DFT results

Cd4Zn2Se5Te (Cm) by PET-MAD-S 1.6 (machine-learned potential) -> conventional cell volume 665.0 Å³, number of formula units Z 2, volume per atom 27.71 Å³